r2SCAN predicts that MnZnSe2 (space group P3m1) has a mean Bader effective charge QB of Zn of 0.84 e, a mean Bader effective charge QB of Mn of 1.13 e and a mean Bader effective charge QB of Se of -0.99 e.
r2SCAN gives CaLa2In3 (space group P-3m1) a mean Bader effective charge QB of Ca of 1.32 e, a mean Bader effective charge QB of La of 1.20 e and a mean Bader effective charge QB of In of -1.24 e.